DFT results

crystal & symmetry & theory & result \\
\hline
CsHf2Zr4Si3Te6 & C2/m & r²SCAN & unit cell volume (Z = 2) 1022 Å³ \\
monoclinic CsCdInS3 & C2/c & r2SCAN+rVV10 & unit cell volume (Z = 16) 2813 Å³ \\
monoclinic Rb2USnS4 & P2/m & r2SCAN+rVV10 & unit-cell volume 226.7 Å³; number of formula units Z 1 \\
tetragonal TiVW & P4/nmm & MACE-MPA-0 (machine-learned potential) & unit cell volume (6 atoms) 93.62 Å³ \\
Pt3Se4Te2 & P3m1 & PBE+D3(BJ) & volume of the conventional unit cell (9 atoms) 190.0 Å³; volume per atom 21.11 Å³ \\
orthorhombic LaF3 & Pnma & r²SCAN & unit cell volume 228.3 Å³; number of formula units Z 4; volume per atom 14.27 Å³ \\
Hf5Al2C3 & R-3m & r²SCAN & cell volume (hexagonal axes) 473.1 Å³; number of formula units Z 3 \\
AlN & Fm-3m & PET-OMat-S (machine-learned potential) & conventional cell volume 67.33 Å³; number of formula units Z 4 \\
bcc Re & - & r²SCAN & cell volume 29.68 Å³; number of atoms in the cell 2; volume per atom 14.84 Å³ \\
Li2SiO3 & Cmc21 & r²SCAN & volume of the unit cell 234.0 Å³; number of formula units Z 4 \\
tetragonal Ta3SbO10 & P4mm & GGA-PBEsol & volume of the unit cell (14 atoms) 261.2 Å³ \\
tetragonal K2MgF4 & I4/mmm & r2SCAN0 & unit-cell volume 202.4 Å³; number of atoms in the cell 14 \\